At the GGA-PBE level, sodium lithium yttrium hydride (NaLi2YH6) (No. 225) shows a V/N of 8.8 Å³ per atom.